Compound, Space group, Case, Method, Result
Ag3Mg9Sr, C2/m, -, r2SCAN meta-GGA, energy above the ground-state hull 19 meV atom⁻¹; E_coh per atom 2.12 eV per atom; N(EF) 0.46 per eV per atom; bare Sommerfeld coefficient 14.2 mJ/(mol K²); D_calc 3.61 g/cc
Sn3Ga2In3, P-1, -, r2SCAN meta-GGA, energy above the ground-state hull 118 meV atom⁻¹; E_coh per atom 2.71 eV per atom; N(EF) 0.42 per eV per atom; bare Sommerfeld coefficient 7.84 mJ/(mol K²); D_calc 6.79 g/cc; ΔEf with SOC 0.120 eV per atom
Al5Co2Ta, I4/mmm, 6 GPa, PBEsol+DMFT, Sommerfeld coefficient 3.152 mJ/(mol K²)
Ag2RhMg4, R-3m, -, r2SCAN meta-GGA, energy above the ground-state hull 62 meV atom⁻¹; E_coh per atom 2.82 eV per atom; N(EF) 0.40 per eV per atom; bare Sommerfeld coefficient 6.58 mJ/(mol K²); D_calc 5.26 g/cc
NiTi5Sb3, P6_3/mcm, -, r2SCAN meta-GGA, energy above the ground-state hull 4 meV atom⁻¹; E_coh per atom 4.54 eV per atom; N(EF) 0.65 per eV per atom; bare Sommerfeld coefficient 13.68 mJ/(mol K²); D_calc 7.06 g/cc; ΔEf with SOC -0.573 eV per atom
GaAu2NiO6, C2/c, -, r2SCAN+U, isochoric molar heat capacity at 50 K 29 J/(mol K); isochoric molar heat capacity at 100 K 78 J/(mol K); isochoric molar heat capacity at 200 K 147 J/(mol K); isochoric molar heat capacity at 298 K 186 J/(mol K); isochoric molar heat capacity at 600 K 229 J/(mol K); isochoric molar heat capacity at 1000 K 242 J/(mol K)
NiYB4, I4/mmm, -, r2SCAN meta-GGA, phonon entropy Sph(50 K) 3.0 J/(mol K); phonon entropy Sph(100 K) 16.2 J/(mol K); phonon entropy Sph(200 K) 51.6 J/(mol K); phonon entropy Sph(298 K) 85.2 J/(mol K); phonon entropy Sph(600 K) 165.6 J/(mol K); phonon entropy Sph(1000 K) 235.8 J/(mol K)
Fe6HfGe6, P6/mmm, -, r2SCAN meta-GGA, phonon entropy Sph(50 K) 25 J/(mol K); phonon entropy Sph(100 K) 109 J/(mol K); phonon entropy Sph(200 K) 273 J/(mol K); phonon entropy Sph(298 K) 389 J/(mol K); phonon entropy Sph(600 K) 606 J/(mol K); phonon entropy Sph(1000 K) 770 J/(mol K)